According to PET-OMat-S (machine-learned potential), Au4Li (space group I4/mmm) has a unit-cell volume of 169.1 Å³, a number of atoms in the cell of 10 and a volume per atom of 16.91 Å³.